1. TaNbSi (Fmmm): r²SCAN average interband contribution to Im(ε) in the 800–2500 nm range 35
2. O₆PbSnY₂ (No. 148): TM electron effective mass 1.15 m_e
3. AlCo₂Sc₈ (No. 12): r²SCAN plasma frequency ω_p 1.58 eV, root-mean-square Fermi velocity 1.56 ×10⁵ m/s, λ × ρ_0 34.7 ×10⁻¹⁶ Ω m², lowest free-carrier plasma energy 1.02 eV, Drude plasma energy (maximum over directions) 1.94 eV, product of bulk resistivity and mean free path (ρ_0λ) along the optimal axis 23.9 ×10⁻¹⁶ Ω m²
4. amorphous Sb27P7Te66: r²SCAN with HSE06's shift (remark: a learned potential made the glass) n (λ = 1550 nm) 5.074
5. Mg₅NiPd₄ (No. 123): r²SCAN m(Ni) 0.25 μB
6. AlCaFO₄Si (No. 15), F monovacancy (V_F): r²SCAN with HSE06 band edges emission linewidth at 300 K for hole capture by the 0 charge state 0.89 eV
7. Ti3Se4 (C2/m), (010) surface, 8.7 Å film: optB88-vdW (remark: doubtful: it includes the strain energy of another functional's geometry) γ_surf 0.90 J m⁻²
8. Pd6AgGe (P4/mmm): r²SCAN electric field gradient V_zz at Ag 2.39 ×10²¹ V/m², Ag quadrupolar asymmetry parameter η_Q 0.00, electric field gradient V_zz at Ge -1.92 ×10²¹ V/m², Ge quadrupolar asymmetry parameter η_Q 0.00, Ge NQCC (absolute value) 9.08 MHz, highest Ge NQR frequency 1.51 MHz
9. TiNb3C4 (Pmm2): PBEsol average volume per atom 11.6 Å³ per atom
10. CsLiO₄S (No. 62): r²SCAN (remark: has imaginary modes; without LO-TO splitting) ω_max(Γ) 1204 cm^-1
11. NiPt3 (Cmmm): r²SCAN enthalpy of formation -0.09 eV per atom
12. MgMnP (No. 129): r²SCAN B_0 69 GPa
13. AlCa₂O₆Ta (No. 14): r²SCAN high-frequency dielectric constant ε_∞ 4.00, ionic dielectric constant ε_ion 17.3, refractive index 2.00, optical birefringence 0.014, below-gap reflectance 0.111, clamped-ion polarisability 13.2 Å³ per formula unit
14. Cd₆LiMg (No. 187): r²SCAN unscreened Drude plasma frequency ħω_p 6.78 eV, lowest volume plasmon energy E_p 8.57 eV, localized surface plasmon resonance quality factor −ε_1/ε_2 at 633 nm 1.6, total solar absorptance of an opaque surface 18 %, visible light transmittance of a 10 nm film 16 %, spectral extent of optical hyperbolicity 0.00 eV
15. hexagonal GeSb4Te7 (P-3m1): HSE06 theoretical energy gap 0.38 eV [experimental value: GeSb4Te7 (amorphous): optical gap = 0.5 eV (film, optical transmission)]
16. IrMoNi₃Ru₃ (No. 115): r²SCAN second-order elastic constant C33 440.2 GPa, second-order elastic constant C44 154.4 GPa, Hill-averaged Poisson ratio 0.306, longitudinal acoustic velocity (polycrystalline average) 6.096 km s⁻¹, shear sound speed (polycrystalline) 3.224 km s⁻¹, Debye temperature Θ_D from the average sound velocity 459.1 K